Compound; Symmetry; System; Method; Remark; Result
hexagonal GaO2SZr4; P-6m2, No. 187; -; SevenNet-0 (machine-learned potential); -; "elastic modulus C44 27.03 GPa; polycrystalline Poisson's ratio ν (Hill average) 0.407; polycrystalline longitudinal sound velocity 5.264 km/s; polycrystalline shear wave velocity 2.088 km/s; elastic-constant Debye temperature TD 279.8 K"
In2Al5As4Sb3; R3m; -; PET-MAD-S 1.6 (machine-learned potential); -; "elastic modulus C44 26.30 GPa; polycrystalline Poisson's ratio ν (Hill average) 0.277; estimated Vickers hardness (empirical correlation) 4.487 GPa; polycrystalline longitudinal sound velocity 4.622 km/s; polycrystalline shear wave velocity 2.568 km/s; elastic-constant Debye temperature TD 283.5 K"
trigonal GeIn2Sb2Te7; P-3m1, No. 164; -; rVV10; -; "elastic modulus C44 12.45 GPa; polycrystalline Poisson's ratio ν (Hill average) 0.320"
rhombohedral Al4As4InN; R3m, No. 160; -; PET-MAD-S 1.6 (machine-learned potential); -; "elastic modulus C44 34.56 GPa; polycrystalline Poisson's ratio ν (Hill average) 0.271; estimated Vickers hardness (empirical correlation) 6.172 GPa; polycrystalline longitudinal sound velocity 5.568 km/s; polycrystalline shear wave velocity 3.121 km/s; elastic-constant Debye temperature TD 373.5 K"
hexagonal GePtTi; P-6m2, No. 187; -; SevenNet-0 (machine-learned potential); -; "elastic modulus C44 41.74 GPa; polycrystalline Poisson's ratio ν (Hill average) 0.412; polycrystalline longitudinal sound velocity 4.098 km/s; polycrystalline shear wave velocity 1.587 km/s; elastic-constant Debye temperature TD 214.9 K"
hexagonal CCrTiZr; P-6m2, No. 187; -; SevenNet-l3i5 (machine-learned potential); doubtful: it relaxed to a cell whose proportions differ from the given one's by over 8%; "elastic modulus C44 40.04 GPa; polycrystalline Poisson's ratio ν (Hill average) 0.360; polycrystalline longitudinal sound velocity 6.104 km/s; polycrystalline shear wave velocity 2.856 km/s; elastic-constant Debye temperature TD 394.2 K"
trigonal C2NbTa2W; P3m1, No. 156; -; MACE-MPA-0 (machine-learned potential); -; "elastic modulus C44 65.68 GPa; polycrystalline Poisson's ratio ν (Hill average) 0.335; polycrystalline longitudinal sound velocity 5.229 km/s; polycrystalline shear wave velocity 2.605 km/s; elastic-constant Debye temperature TD 364.8 K"
V2WIn; P4/mmm; -; HISS; -; "elastic modulus C44 107.0 GPa; polycrystalline Poisson's ratio ν (Hill average) 0.251; polycrystalline longitudinal sound velocity 5.262 km/s; polycrystalline shear wave velocity 3.034 km/s; elastic-constant Debye temperature TD 400.8 K"
tetragonal CdCuY2; P4/mmm, No. 123; -; PET-MAD-S 1.6 (machine-learned potential); -; "elastic modulus C44 42.35 GPa; polycrystalline Poisson's ratio ν (Hill average) 0.263; polycrystalline longitudinal sound velocity 4.170 km/s; polycrystalline shear wave velocity 2.364 km/s; elastic-constant Debye temperature TD 273.4 K"
CaAgSb; P63mc; -; PBEsol; -; "elastic modulus C44 37.75 GPa; polycrystalline Poisson's ratio ν (Hill average) 0.263; polycrystalline longitudinal sound velocity 4.048 km/s; polycrystalline shear wave velocity 2.295 km/s; elastic-constant Debye temperature TD 263.3 K"
rhombohedral S3Se4Sn8Te; R3m, No. 160; -; PBEsol; -; "elastic modulus C44 50.92 GPa; polycrystalline Poisson's ratio ν (Hill average) 0.266; polycrystalline longitudinal sound velocity 4.048 km/s; polycrystalline shear wave velocity 2.287 km/s; elastic-constant Debye temperature TD 256.2 K"
tetragonal In5PSb4; I-4, No. 82; P = 3 GPa; PET-OMAD-S (machine-learned potential); -; "elastic modulus C44 28.27 GPa; polycrystalline Poisson's ratio ν (Hill average) 0.345; polycrystalline longitudinal sound velocity 3.817 km/s; polycrystalline shear wave velocity 1.855 km/s; elastic-constant Debye temperature TD 198.4 K"